DFT results

| formula | space group | system | theory | result |
|---|---|---|---|---|
| Bi$_{1.467}$Sb$_{0.533}$Te$_{3}$ | R$\bar{3}$m | random alloy | HSE | energy of the lowest conduction band near the k-point (0, 0.07, 1.04) above the valence-band top 0.92 eV; E$_{g}$ to the CB edge at the BZ-boundary k-point (0.5, 0, 0.5) 1.01 eV; energy of the lowest conduction band near the k-point (0.07, 0.07, 0) above the valence-band top 1.03 eV; energy of the lowest conduction band near the k-point (0.23, 0, 0.8) above the valence-band top 1.11 eV |
| Cu$_{2}$SiSe$_{2.25}$S$_{0.75}$ | Cc | random alloy | HSE | E$_{g}$ to the CB edge at the BZ-boundary k-point (0, 1, 0) 1.91 eV |
| Sc$_{0.5}$In$_{0.5}$NbO$_{4}$ | P2/c | random alloy | HSE | energy of the lowest conduction band near the k-point (0.04, 0.5, −0.13) above the valence-band top 5.05 eV; energy of the lowest conduction band near the k-point (0.16, 0, 0.49) above the valence-band top 5.09 eV; energy of the lowest conduction band near the k-point (0.07, 0, −0.35) above the valence-band top 5.11 eV; energy of the lowest conduction band near the k-point (0.23, 0, −0.4) above the valence-band top 5.17 eV; E$_{g}$ to the CB edge at Γ 5.22 eV; energy of the lowest conduction band near the k-point (0, 0.5, 0.33) above the valence-band top 5.22 eV |
| ZnSnAs$_{0.75}$P$_{1.25}$ | I$\bar{4}$2d | random alloy | HSE | E$_{g}$ to the CB edge at the BZ-boundary k-point (0.5, 0.5, 0) 1.66 eV |
| Zn0.25Mg0.75GeAs2 | I-42d | random alloy | HSE | E$_{g}$ to the CB edge at the BZ-boundary k-point (0.5, 0.5, 0) 1.67 eV |
| HfSe$_{2.25}$S$_{0.75}$ | P2$_{1}$/m | random alloy | HSE | E$_{g}$ to the CB edge at the BZ-boundary k-point (0.5, 0, −0.5) 1.23 eV; E$_{g}$ to the CB edge at the BZ-boundary k-point (0, 0, 0.5) 1.47 eV |
| Bi$_{1.875}$As$_{0.125}$S$_{3}$ | Pnma | random alloy | HSE | energy of the lowest conduction band near the k-point (0, 0.26, 0) above the valence-band top 2.15 eV; E$_{g}$ to the CB edge at the BZ-boundary k-point (0.5, 0, 0.5) 2.26 eV |